{"formula": "a-InGaZnO4", "case": "Ni dopant on an In site, averaged over sites", "xc": "DFT-HSE06", "remark": "this method missed its lab check; a learned potential made the glass", "Et − EV, vertical transition +1 → 0 [eV]": 2.01, "vertical trap depth below the conduction band edge for q = +1 → 0 [eV]": 0.72, "Et − EV, vertical transition -1 → 0 [eV]": 0.32, "vertical trap depth below the conduction band edge for q = -1 → 0 [eV]": 2.41}
{"formula": "zinc-blende BeSe", "sg": "F-43m", "case": "electron carriers", "xc": "HSE06 + spin-orbit coupling", "Seebeck coefficient (1e+18 cm⁻³ doping, 300 K) [uV/K]": -464, "Seebeck coefficient (1e+19 cm⁻³ doping, 300 K) [uV/K]": -270, "Seebeck coefficient (1e+20 cm⁻³ doping, 300 K) [uV/K]": -103, "Seebeck coefficient (1e+21 cm⁻³ doping, 300 K) [uV/K]": -26}
{"formula": "K2SnAs2Se6", "sg": "P-3", "xc": "r2SCAN+rVV10", "shear modulus [GPa]": 15, "elastic modulus [GPa]": 38}
{"formula": "YbCd(OH)2Br2", "sg": "P3m1", "xc": "r2SCAN+rVV10", "ρλ product along the least favorable axis [×10⁻¹⁶ Ω m²]": 712, "transport spin polarization Pt [%]": 75}